Compound, Space group, System, Theory, Remark, Result
Ca₂Pt₃AlGe₄, #115, "neutral Ca self-interstitial (Caᵢ), 30-atom cell, from the pure elements", MACE-MPA-0 (machine-learned potential), -, ΔEf 2.21 eV
InSeO₃F, #2, -, HSE06, -, theoretical min. direct gap 5.288 eV
CoB, #141, "(110) face, 5.2 Å film", PBEsol, -, work function φ 5.39 eV
CuCoP₂O₇, #1, -, r2SCAN+U, -, elastic constant C11 159 GPa; elastic constant C12 116 GPa; elastic constant C13 80.3 GPa; elastic constant C22 193 GPa; elastic constant C23 131 GPa; elastic constant C33 154 GPa
Mo₂SeS₃, #156, "Re on the Mo site (ReMo), site 1b at 1/3 2/3 0.49, in the growth that favours it most", r2SCAN+rVV10 with HSE06 band edges, further charges may be stable, formation energy with the Fermi level at midgap 0.49 eV
Au₄Zn₅Al, #12, -, r2SCAN, "metallic, and in good metals electrons carry most of the heat", bulk-to-shear modulus ratio 6.81; longitudinal sound velocity vL 3.44 km s⁻¹; transverse sound velocity 1.21 km s⁻¹; mean sound speed 1.37 km s⁻¹; θD 164 K; minimum phonon thermal conductivity 0.52 W/m-K
K₃VO₃S, #11, vanadium monovacancy (v(V)), r2SCAN with HSE06 band edges, further charges may be stable, (+/0) defect level above the top of the valence band 3.03 eV; (+/0) defect level below the bottom of the conduction band 1.30 eV
SbTe glass (atomic ratio Sb:Te = 12:88), -, -, r2SCAN+rVV10, a learned potential made the glass, harmonic heat capacity at 500 K 0.195 kJ/(kg K); harmonic heat capacity at 600 K 0.196 kJ/(kg K)
Ba2ZnAs2, Ibam, -, HSE06 + spin-orbit coupling, -, "σa/τ (undoped, 600 K) 7.8e-05 ×10¹⁸ per Ω m s; σa/τ (undoped, 900 K) 0.0066 ×10¹⁸ per Ω m s; undoped electrical conductivity over relaxation time along the b axis at 600 K 0.00012 ×10¹⁸ per Ω m s; undoped electrical conductivity over relaxation time along the b axis at 900 K 0.0091 ×10¹⁸ per Ω m s; intrinsic σ/τ along c at 600 K 0.00031 ×10¹⁸ per Ω m s; intrinsic σ/τ along c at 900 K 0.020 ×10¹⁸ per Ω m s"
Nb₄CuC₂S, #187, -, r2SCAN, -, lightness in the CIE L*a*b* color space 76; redness (a*) 2; b* value 1; C* value in CIELAB color space 2
PtAg3, Pm-3m, -, r2SCAN, -, atomic volume 16.6 Å3/atom
CoSbSe₃, #62, -, r2SCAN+rVV10, -, E_form -0.30 eV/atom
La₅ZnSn₃, #193, -, r2SCAN, -, magnon bandwidth 541 meV
La2ScPt2, P4/mbm, -, r2SCAN, -, net spin moment with SOC 0.00 μB per formula unit
Nb2Fe2GeSi, Pmc21, -, r2SCAN, -, mean energy for a set of vacant lattice sites 1.87 eV
Dy2Ni2Sn, P4/mbm, -, r2SCAN, -, atomic volume 19.5 Å3/atom